Simulation summary

Compound & Space group & Method & Density [g/cm³] & Energy above competing phases [meV/atom] & Cohesive energy [eV/atom] & States at Fermi level [per eV per atom] \\
\hline
SnAsTe & P$\bar{3}$m1 & r2SCAN+rVV10 & 6.58 & 124 & 3.07 & 0.10 \\